| crystal | space group | method | result |
|---|---|---|---|
| Zr8Ir | I4/mmm | DFT (r2SCAN) | energy above the convex hull 124 meV atom⁻¹; E_coh 5.98 eV per atom; density of states at the Fermi level 1.37 per eV per atom; unrenormalized Sommerfeld coefficient γ0 29.16 mJ/(mol K²); crystal density 7.87 g/cm³; formation energy with SOC -0.130 eV per atom |
| K3AgZn2F9 | P-3m1 | DFT (r2SCAN) | energy above the convex hull 24 meV atom⁻¹; E_coh 3.63 eV per atom; density of states at the Fermi level 0.16 per eV per atom; unrenormalized Sommerfeld coefficient γ0 5.9 mJ/(mol K²); crystal density 4.11 g/cm³ |
| La3Mg3PtIn2 | P-62m | DFT (r2SCAN) | energy above the convex hull 36 meV atom⁻¹; E_coh 3.69 eV per atom; density of states at the Fermi level 0.97 per eV per atom; unrenormalized Sommerfeld coefficient γ0 20.52 mJ/(mol K²); crystal density 6.23 g/cm³; formation energy with SOC -0.643 eV per atom |
| Ca5Cu3 | P4/mmm | DFT (r2SCAN) | energy above the convex hull 88 meV atom⁻¹; E_coh 2.76 eV per atom; density of states at the Fermi level 0.80 per eV per atom; unrenormalized Sommerfeld coefficient γ0 15.12 mJ/(mol K²); crystal density 3.03 g/cm³ |
| Mn2FeGaN | C2/m | DFT (r2SCAN) | energy above the convex hull 52 meV atom⁻¹; E_coh 4.08 eV per atom; density of states at the Fermi level 0.34 per eV per atom; unrenormalized Sommerfeld coefficient γ0 3.95 mJ/(mol K²); crystal density 6.93 g/cm³ |
| Cu2AlBr6 | Ibam | r2SCAN+rVV10 | energy above the convex hull 40 meV atom⁻¹; E_coh 3.06 eV per atom; density of states at the Fermi level 0.59 per eV per atom; unrenormalized Sommerfeld coefficient γ0 12.51 mJ/(mol K²); crystal density 4.06 g/cm³ |
| ordered ZnGa0.75Al0.25 | C2/m | DFT (r2SCAN) | energy above the convex hull 90 meV atom⁻¹; E_coh 2.16 eV per atom; density of states at the Fermi level 0.28 per eV per atom; unrenormalized Sommerfeld coefficient γ0 1.30 mJ/(mol K²); crystal density 6.07 g/cm³ |
| Ag2RhF6 | P2_1/c | DFT (r2SCAN) | energy above the convex hull 13 meV atom⁻¹; E_coh 3.36 eV per atom; density of states at the Fermi level 0.45 per eV per atom; unrenormalized Sommerfeld coefficient γ0 9.63 mJ/(mol K²); crystal density 5.09 g/cm³ |
| Fe3CoPt12 | P4/mmm | DFT (r2SCAN) | energy above the convex hull 0.0 meV atom⁻¹; E_coh 5.69 eV per atom; density of states at the Fermi level 0.75 per eV per atom; unrenormalized Sommerfeld coefficient γ0 28.2 mJ/(mol K²); crystal density 18.25 g/cm³; formation energy with SOC -0.239 eV per atom |
| CaMg4Zn2 | P4_2/mnm | DFT (r2SCAN) | energy above the convex hull 17 meV atom⁻¹; E_coh 1.82 eV per atom; density of states at the Fermi level 0.55 per eV per atom; unrenormalized Sommerfeld coefficient γ0 9.03 mJ/(mol K²); crystal density 2.85 g/cm³ |
| Zr4RuRh3 | I4/mmm | DFT (r2SCAN) | energy above the convex hull 66 meV atom⁻¹; E_coh 6.44 eV per atom; density of states at the Fermi level 0.79 per eV per atom; unrenormalized Sommerfeld coefficient γ0 14.88 mJ/(mol K²); crystal density 9.15 g/cm³ |
| Ca2MgPtAl3Ge2 | Amm2 | DFT (r2SCAN) | energy above the convex hull 34 meV atom⁻¹; E_coh 4.06 eV per atom; density of states at the Fermi level 0.29 per eV per atom; unrenormalized Sommerfeld coefficient γ0 6.12 mJ/(mol K²); crystal density 5.04 g/cm³; formation energy with SOC -0.713 eV per atom |
| LaMnAuGe2 | I-4m2 | DFT (r2SCAN) | energy above the convex hull 0.0 meV atom⁻¹; E_coh 4.33 eV per atom; density of states at the Fermi level 0.36 per eV per atom; unrenormalized Sommerfeld coefficient γ0 4.20 mJ/(mol K²); crystal density 8.77 g/cm³; formation energy with SOC -0.674 eV per atom |
| Zr2CrB6 | P6/mmm | DFT (r2SCAN) | energy above the convex hull 81 meV atom⁻¹; E_coh 6.53 eV per atom; density of states at the Fermi level 0.15 per eV per atom; unrenormalized Sommerfeld coefficient γ0 3.15 mJ/(mol K²); crystal density 5.75 g/cm³ |
| PtAu5 | Cmmm | DFT (r2SCAN) | energy above the convex hull 25 meV atom⁻¹; E_coh 3.77 eV per atom; density of states at the Fermi level 0.34 per eV per atom; unrenormalized Sommerfeld coefficient γ0 4.86 mJ/(mol K²); crystal density 18.9 g/cm³; formation energy with SOC 0.025 eV per atom |
| La5Ag2C2 | Pbam | DFT (r2SCAN) | energy above the convex hull 0.0 meV atom⁻¹; E_coh 4.77 eV per atom; density of states at the Fermi level 0.77 per eV per atom; unrenormalized Sommerfeld coefficient γ0 16.29 mJ/(mol K²); crystal density 6.32 g/cm³ |